First-principles data

YPd2Sn2 (I4/mmm) by DFT (r2SCAN) => small-sphere absorption in water over the 400–700 nm range 23 μm²/μm³, small-sphere absorption in water over the 700–1350 nm range 7.4 μm²/μm³
LaPt2SnSi (No. 129) by DFT (r2SCAN) => small-sphere absorption in water over the 400–700 nm range 20 μm²/μm³, small-sphere absorption in water over the 700–1350 nm range 7.4 μm²/μm³
Mg2CoB6 (Pbam) by DFT (r2SCAN) => small-sphere absorption in water over the 400–700 nm range 11 μm²/μm³, small-sphere absorption in water over the 700–1350 nm range 4.3 μm²/μm³
MgPd5 (No. 65) by DFT (r2SCAN) => small-sphere absorption in water over the 400–700 nm range 18 μm²/μm³, small-sphere absorption in water over the 700–1350 nm range 3.6 μm²/μm³
Mg3In4Sn (No. 12) by DFT (r2SCAN) => small-sphere absorption in water over the 400–700 nm range 9.8 μm²/μm³, small-sphere absorption in water over the 700–1350 nm range 1.6 μm²/μm³
CaPd5Si2 (Immm) by DFT (r2SCAN) => small-sphere absorption in water over the 400–700 nm range 21 μm²/μm³, small-sphere absorption in water over the 700–1350 nm range 5.0 μm²/μm³
NiCuSn2 (No. 11) by DFT (r2SCAN) => small-sphere absorption in water over the 400–700 nm range 13 μm²/μm³, small-sphere absorption in water over the 700–1350 nm range 3.5 μm²/μm³
Hf3PdPt2Zn2Al (No. 38) by DFT (r2SCAN) => small-sphere absorption in water over the 400–700 nm range 14 μm²/μm³, small-sphere absorption in water over the 700–1350 nm range 5.8 μm²/μm³
Ba2PtGa (P21/m) by DFT (r2SCAN) => small-sphere absorption in water over the 400–700 nm range 27 μm²/μm³, small-sphere absorption in water over the 700–1350 nm range 7.1 μm²/μm³
Nb14RuPt (No. 65) by DFT (r2SCAN) => small-sphere absorption in water over the 400–700 nm range 12 μm²/μm³, small-sphere absorption in water over the 700–1350 nm range 3.1 μm²/μm³
YbB2 (No. 191) by DFT (r2SCAN) => small-sphere absorption in water over the 400–700 nm range 30 μm²/μm³, small-sphere absorption in water over the 700–1350 nm range 8.4 μm²/μm³
Cr3Ni (No. 65) by DFT (r2SCAN) => small-sphere absorption in water over the 400–700 nm range 8.8 μm²/μm³, small-sphere absorption in water over the 700–1350 nm range 3.1 μm²/μm³